crystal, space group, method, result
ScNiNO, Pmmm, r²SCAN, unit cell volume 41.08 Å³; number of formula units Z 1; volume per atom 10.27 Å³
CaSrTi2O6, P4/mmm, SevenNet-0+D3(BJ) (machine-learned potential), unit cell volume 117.8 Å³; number of atoms in the cell 10
Nb3MnC, P4/nmm, r²SCAN, unit cell volume (Z = 2) 148.5 Å³
MoRh9, P-6m2, r²SCAN, unit cell volume (Z = 1) 139.3 Å³; volume per atom 13.93 Å³
Ru4PoTe7, R3, r²SCAN+rVV10, "unit cell volume (hexagonal axes, Z = 3) 805.3 Å³"
HfTa2, Fd-3m, GGA-PBEsol, unit cell volume (Z = 8) 466.3 Å³
rock-salt LaAs, Fm-3m, r²SCAN, unit cell volume (8 atoms) 238.5 Å³
Hg5SnSe4Te2, Pmm2, PET-OMAD-S (machine-learned potential), unit cell volume (Z = 1) 302.0 Å³; volume per atom 25.17 Å³
ScSi2 (scandium disilicide), P6/mmm, LDA, unit cell volume (Z = 1) 48.11 Å³
Nb5Co4CuAl2Ge3, I-4m2, r²SCAN, unit cell volume 466.2 Å³; number of atoms in the cell 30
Ba3SrCu4Sb4, C2/m, GGA-PBEsol, unit cell volume 655.8 Å³; number of formula units Z 2
Ti2CS2, I4/mmm, LDA, unit cell volume 161.5 Å³; number of atoms in the cell 10; volume per atom 16.15 Å³
BaSrCa3, Cmcm, r²SCAN, unit cell volume (20 atoms) 992.8 Å³
Mg3ZnIn2, Amm2, GGA-PBE, unit cell volume (12 atoms) 268.7 Å³; volume per atom 22.39 Å³
BaRh3Ga2, P6/mmm, r²SCAN+SOC, unit cell volume (Z = 1) 109.9 Å³
LaCoNiB2, I-4m2, AM05, unit cell volume (Z = 2) 127.9 Å³